Q: What does r²SCAN give for O3-NaRhO2 [R-3m] (at 300 K)?
A: The cubic forces at classical thermal displacements percent of harmonic is 15, the four phonon percent of heat carrying phonons scattering is 13 and the tunnelling percent of conductivity is 0.00.

Q: What does r²SCAN+U give for tavorite lithium cobalt fluorosulfate (at 300 K)?
A: The cubic forces at classical thermal displacements percent of harmonic is 15, the four phonon percent of heat carrying phonons scattering is 19 and the tunnelling percent of conductivity is 12.

Task: estimate the r²SCAN result for orthorhombic perovskite zinc metagermanate (at 300 K).
Answer: cubic forces at classical thermal displacements percent of harmonic 13, four phonon percent of heat carrying phonons scattering 16 and tunnelling percent of conductivity 11

Q: What does r²SCAN+U give for ZnCo2O4 [Fd-3m] (at 300 K)?
A: The cubic forces at classical thermal displacements percent of harmonic is 13, the four phonon percent of heat carrying phonons scattering is 4 and the tunnelling percent of conductivity is 1.

Q: What does r²SCAN+U give for MnFe₂F₆ [P4₂/mnm] (at 300 K)?
A: The cubic forces at classical thermal displacements percent of harmonic is 24, the four phonon percent of heat carrying phonons scattering is 14 and the tunnelling percent of conductivity is 10.

Task: estimate the r²SCAN result for LuZnPO [R-3m] (at 300 K).
Answer: cubic forces at classical thermal displacements percent of harmonic 18, four phonon percent of heat carrying phonons scattering 7 and tunnelling percent of conductivity 3

Task: estimate the r²SCAN result for Ba₅Ru₂O₉Br₂ [P6₃/mmc] (at 600 K).
Answer: cubic forces at classical thermal displacements percent of harmonic 24, four phonon percent of heat carrying phonons scattering 18 and tunnelling percent of conductivity 34

Q: What does r²SCAN give for ZrAsO₄ [Cm] (at 600 K)?
A: The cubic forces at classical thermal displacements percent of harmonic is 21, the four phonon percent of heat carrying phonons scattering is 25 and the tunnelling percent of conductivity is 24.

Task: estimate the r²SCAN result for SrZr₄(AsO₄)₆ [R3̄] (at 300 K).
Answer: cubic forces at classical thermal displacements percent of harmonic 14

Q: What does r²SCAN give for cupric oxide [P4₂/mmc] (at 600 K)?
A: The cubic forces at classical thermal displacements percent of harmonic is 25, the four phonon percent of heat carrying phonons scattering is 21 and the tunnelling percent of conductivity is 2.